Calculations on Y3Si5ON9 [Pbcm] with r²SCAN yield a net moment of 0.00 μB/atom.